First-principles data

Formula; Space group; Method; Result
ZrNb3C2N2; No. 6; GGA-PBEsol; "cell volume V 90.67 Å³; number of formula units Z 1"
C4H12Cl2FeO4; No. 14; r2SCAN+rVV10; cell volume V (46 atoms) 437.5 Å³
Zr3NbO8; No. 166; MACE-MPA-0 (machine-learned potential); "cell volume V (hexagonal axes) 403.2 Å³; number of formula units Z 3; volume per atom 11.20 Å³"
Y2Sc2CSb2; No. 139; r²SCAN; "cell volume V 316.5 Å³; number of formula units Z 2"